DFT results

r²SCAN gives Mg8CuZn2 (C2/m) a volume of the unit cell (22 atoms) of 427.0 Å³.
r²SCAN+rVV10 gives KB₂F₇ (Cm) a volume of the unit cell of 275.6 Å³ and a number of formula units Z of 2.